formula & space group & method & remark & magnetic moment per atom [μB per atom] \\
\hline
VRuPt3 & C2/m & DFT (r2SCAN) & - & 0.00 \\
Nd2Rh3Pb5 & Cmc2_1 & DFT (r2SCAN) & 4f moments left out & 0.00 \\